Simulation summary

We ran DFT (r2SCAN) on TaZn3 (space group Pm-3m) and found that its width of the hyperbolic range of photon energy is 0.00 eV, its chroma C* is 6, its lightness L* is 69, its redness a* is 1, its yellowness b* is -6 and its least plasma energy over polarisations is 4.84 eV.